First-principles data

[WC] AuCoPd2 (space group P4/mmm): magnetic moment = 2.55 μB/formula unit
[r²SCAN] Ru3Al2Si2 (space group I4/mmm): magnetic moment = 0.00 μB per formula unit
[GGA-PBEsol] Hf2N3V (space group P2/m) (remark: another spin order may be lower): net moment = 1.31 μB/formula unit
[HSE12s] Na2ScCrO4 (space group P2/m) (remark: another spin order may be lower): magnetic moment = 3.00 μB/formula unit
[r2SCAN+rVV10] AsHgO3 (space group P-31m): total magnetization = 0.00 μB per formula unit
[r²SCAN] FO35Pb12TcTi11 (space group Fmm2): magnetic moment = 0.00 μB per formula unit
[r²SCAN] CdBeSe2 (space group Pna21): total spin moment = 0.00 μB per formula unit
[r2SCAN+U] Li2CoInO4 (space group P4122): magnetic moment per formula unit = 0.00 μB